| compound | space group | functional | result |
|---|---|---|---|
| Ga<sub>5</sub>In<sub>2</sub>Zn<sub>4</sub> | C2/m | r2SCAN | average Zn Bader charge -0.06 e; average In Bader charge 0.22 e; average Ga Bader charge -0.04 e |
| ordered Ba<sub>0.25</sub>Sr<sub>0.75</sub>Cl<sub>2</sub> | I4/mmm | r2SCAN+rVV10 | average Ba Bader charge 1.61 e; average Sr Bader charge 1.66 e; average Cl Bader charge -0.82 e |
| Sc<sub>5</sub>P<sub>4</sub>S | I4/m | r2SCAN | average Sc Bader charge 1.71 e; average P Bader charge -1.77 e; average S Bader charge -1.46 e |
| In<sub>3</sub>Ti<sub>2</sub>Zr<sub>3</sub> | P6<sub>3</sub>/mcm | r2SCAN | average Zr Bader charge 0.99 e; average Ti Bader charge 0.97 e; average In Bader charge -1.64 e |
| In<sub>8</sub>Pd<sub>3</sub>Mg<sub>4</sub> | P-4m2 | r2SCAN | average Mg Bader charge 1.53 e; average Pd Bader charge -1.36 e; average In Bader charge -0.26 e |
| C<sub>22</sub>H<sub>18</sub>O<sub>8</sub> | P-1 | r2SCAN+rVV10 | average C Bader charge 0.23 e; average H Bader charge 0.27 e; average O Bader charge -1.23 e |
| Cr<sub>2</sub>ZnBaO<sub>8</sub> | R-3 | r2SCAN | average Ba Bader charge 1.69 e; average Zn Bader charge 1.49 e; average Cr Bader charge 2.17 e; average O Bader charge -0.94 e |
| WMn<sub>2</sub>Ge | I4/mmm | r2SCAN | average Mn Bader charge 0.37 e; average W Bader charge -0.05 e; average Ge Bader charge -0.68 e |
| AcLi<sub>2</sub>NaAs<sub>2</sub> | P-3m1 | r2SCAN | average Na Bader charge 0.79 e; average Li Bader charge 0.86 e; average Ac Bader charge 1.81 e; average As Bader charge -2.16 e |
| KIF6 | R-3 | r2SCAN | average K Bader charge 0.93 e; average I Bader charge 3.10 e; average F Bader charge -0.67 e |
| Rh<sub>5</sub>Sc<sub>2</sub>B<sub>2</sub>As | P4/mbm | r2SCAN | average Sc Bader charge 1.65 e; average Rh Bader charge -0.56 e; average B Bader charge -0.17 e; average As Bader charge -0.19 e |
| Ga<sub>2</sub>Au<sub>3</sub>Ag<sub>3</sub> | Cmcm | r2SCAN | average Ag Bader charge 0.14 e; average Au Bader charge -0.54 e; average Ga Bader charge 0.60 e |
| C28H24Cd2N6O12 | P-1 | r2SCAN+rVV10 | average N Bader charge -0.59 e; average H Bader charge 0.18 e; average Cd Bader charge 1.39 e; average C Bader charge 0.27 e; average O Bader charge -0.92 e |
| Ga<sub>4</sub>CoY | Cmcm | r2SCAN | average Y Bader charge 1.62 e; average Co Bader charge -0.72 e; average Ga Bader charge -0.22 e |
| NiTa<sub>2</sub>Ge | P2<sub>1</sub>/m | r2SCAN | average Ta Bader charge 1.12 e; average Ni Bader charge -1.13 e; average Ge Bader charge -1.11 e |
| Lu<sub>2</sub>Te<sub>4</sub>O<sub>11</sub> | C2/c | r2SCAN | average Lu Bader charge 2.30 e; average Te Bader charge 2.36 e; average O Bader charge -1.28 e |
| Tl<sub>2</sub>SiF<sub>6</sub> | Fm-3m | r2SCAN | average Tl Bader charge 0.92 e; average Si Bader charge 3.41 e; average F Bader charge -0.87 e |
| KNa2Ag3P2 | R-3m | r2SCAN | average K Bader charge 0.78 e; average Na Bader charge 0.84 e; average Ag Bader charge -0.12 e; average P Bader charge -1.05 e |
| InZr<sub>3</sub>N | R-3c | r2SCAN | average Zr Bader charge 1.18 e; average In Bader charge -1.50 e; average N Bader charge -2.04 e |
| LiBa4Y2Cu5O14 | Fmm2 | r2SCAN | average Li Bader charge 0.90 e; average Ba Bader charge 1.55 e; average Y Bader charge 2.24 e; average Cu Bader charge 1.14 e; average O Bader charge -1.23 e |
| InPd<sub>2</sub>Sr<sub>5</sub> | I4/mcm | r2SCAN | average Sr Bader charge 1.21 e; average Pd Bader charge -1.74 e; average In Bader charge -2.55 e |
| Ti2NbZn2 | P-1 | r2SCAN | average Ti Bader charge 0.98 e; average Nb Bader charge -0.22 e; average Zn Bader charge -0.87 e |
| AuAgSe | Cmcm | r2SCAN | average Ag Bader charge 0.38 e; average Au Bader charge -0.06 e; average Se Bader charge -0.32 e |
| AgSbOS | Pbcm | r2SCAN | average Ag Bader charge 0.32 e; average Sb Bader charge 1.80 e; average O Bader charge -1.29 e; average S Bader charge -0.83 e |
| Li2Pd(OH)6·2H2O | P21/c | r2SCAN+rVV10 | average Li Bader charge 0.90 e; average Pd Bader charge 1.58 e; average O Bader charge -1.20 e; average H Bader charge 0.62 e |
| C22H24CuN4O4 | P-1 | r2SCAN+rVV10 | average N Bader charge -1.34 e; average H Bader charge 0.08 e; average Cu Bader charge 1.16 e; average C Bader charge 0.33 e; average O Bader charge -1.25 e |
| AuNb | Cmme | r2SCAN | average Nb Bader charge 0.49 e; average Au Bader charge -0.49 e |
| ordered Ti<sub>2</sub>Ga<sub>0.5</sub>Al<sub>0.5</sub>O | P-6m2 | r2SCAN | average Ti Bader charge 1.16 e; average Ga Bader charge -0.95 e; average Al Bader charge -0.77 e; average O Bader charge -1.46 e |
| ZnPd<sub>5</sub>P | P4/mmm | r2SCAN | average Pd Bader charge -0.13 e; average Zn Bader charge 0.57 e; average P Bader charge 0.09 e |
| C<sub>5</sub>H<sub>8</sub>NO<sub>4</sub>Tl | P2<sub>1</sub> | r2SCAN+rVV10 | average Tl Bader charge 0.80 e; average C Bader charge 0.75 e; average O Bader charge -1.28 e; average N Bader charge -1.18 e; average H Bader charge 0.22 e |
| BaFeZnGa2 | P4/mmm | r2SCAN | average Ba Bader charge 1.17 e; average Fe Bader charge -0.32 e; average Zn Bader charge -0.22 e; average Ga Bader charge -0.31 e |
| Ag<sub>3</sub>PoF<sub>7</sub> | Cm | r2SCAN | average Ag Bader charge 0.79 e; average Po Bader charge 2.79 e; average F Bader charge -0.74 e |